Q: What does r2SCAN with HSE06 band edges give for a Ti-for-Ta substitution in M'-type YTaO4 (remark: further charges may be stable)?
A: The 0–0 transition energy for electron capture starting from charge state 0 is 4.64 eV, the relaxation energy for electron capture in charge state 0 is 1.10 eV, the average vibrational quantum for electron capture by a centre of charge 0 is 56 meV, the Huang–Rhys factor (lower bound) for electron capture in the 0 charge state is 19.6, the classical nonradiative multiphonon (NMP) barrier for electron capture in charge state 0 is 2.86 eV and the photoluminescence peak energy for radiative recombination of a conduction-band electron with the defect in charge state 0 is 3.54 eV.

Q: What does HISS give for the (001) surface of monoclinic Au2Ag8In [C2/m, #12] (18.7 Å film) (remark: doubtful: it includes the strain energy of another functional's geometry)?
A: The specific surface energy is 1.07 J/m2.

Task: estimate the r2SCAN result for hexagonal NiRu4P3 [P63mc, #186].
Answer: stiffness coefficient c11 358 GPa, stiffness coefficient c12 218 GPa, stiffness coefficient c13 178 GPa, stiffness coefficient c33 324 GPa and stiffness coefficient c44 132 GPa

Q: What does r2SCAN give for the (150) surface of orthorhombic LaNiAg [Cmcm, #63] (no spin)?
A: The electron work function is 2.91 eV.

Q: What does r2SCAN give for MgSnF6 [P312]?
A: The formation energy relative to the convex hull is 17 meV/atom, the cohesive energy is 4.44 eV per atom, the ρ is 4.29 g/cm³ and the energy of formation including the spin-orbit interaction is -3.151 eV per atom.

Task: estimate the r2SCAN result for Zr2Zn2GaAl [P-6m2].
Answer: real permittivity ε′ at 633 nm 4.1 and ε_2 at 633 nm 20

Q: What does HSE06 give for a complex of a substitutional Al impurity and a substitutional S impurity in diamond (C)?
A: The transition level ε(+/0) measured from the VBM is 3.96 eV, the transition level ε(+/0) measured down from the CBM is 1.35 eV, the transition level ε(0/-) measured from the VBM is 4.48 eV and the transition level ε(0/-) measured down from the CBM is 0.83 eV.

Task: estimate the r2SCAN result for tetragonal YRu2Ge2B [P4/mmm, #123].
Answer: stiffness coefficient c11 366 GPa, stiffness coefficient c12 110 GPa, stiffness coefficient c13 77.9 GPa, stiffness coefficient c33 294 GPa, stiffness coefficient c44 46.0 GPa and stiffness coefficient c66 117 GPa

Q: What does r2SCAN give for monoclinic ZrCuZn3 [P21/m, #11]?
A: The magnitude of C_Q(Cu) is 10.6 MHz and the highest Cu NQR frequency is 5.28 MHz.

Q: What does r2SCAN+rVV10 give for amorphous Si0.87B0.13O0.65N0.86 (remark: a learned potential made the glass)?
A: The longitudinal sound velocity v_l is 8.41 km s⁻¹ and the transverse acoustic velocity is 4.91 km s⁻¹.

Task: estimate the r2SCAN+rVV10 result for monoclinic KTl2RhBr6 [P21/c, #14].
Answer: mean Bader charge on potassium atoms 0.84 e, mean Bader charge on thallium atoms 0.69 e, mean Bader charge on rhodium atoms 0.76 e and mean Bader charge on bromine atoms -0.49 e

Task: estimate the r2SCAN + spin-orbit coupling result for monoclinic Ag4ScF7 [C2/m, #12].
Answer: energy separation of the spin-split valence bands 0.00 meV, VB spin-splitting coefficient α 0.00 eV Å, energy separation of the spin-split conduction bands 0.00 meV and coefficient α of the linear-in-k spin splitting in the conduction band 0.00 eV Å

Task: estimate the mBEEF result for Pt2Cu7 [P-31m].
Answer: density of states N(E) averaged over approximately E_F ± 0.2 eV 0.410 states/eV per atom

Q: What does r2SCAN+rVV10 give for monoclinic Cs4Sb2Se5 [Cm, #8]?
A: The shortest Sb–Se distance is 2.53 Å and the shortest Cs–Se distance is 3.52 Å.

Task: estimate the r2SCAN result for Hf3RhN [Cmcm].
Answer: stiffness coefficient c11 286 GPa, stiffness coefficient c12 155 GPa, stiffness coefficient c13 125 GPa, stiffness coefficient c22 280 GPa, stiffness coefficient c23 129 GPa and stiffness coefficient c33 321 GPa

Q: What does HSE06 give for rhombohedral Ba3FeUS6 [R-3c, #167]?
A: The calculated minimum vertical gap between the valence and conduction bands is 2.36 eV.